DFT results

- Rb2Cd3(SO4)3(OH)2·2H2O (space group Cmc21): DFT (r2SCAN) CBM effective mass 0.58 mₑ
- Ti12NiAl3 (space group P4/mmm): DFT (r2SCAN) logarithmic derivative of the magnetic moment with respect to volume 6.96, bulk modulus −V(∂P/∂V) 112 GPa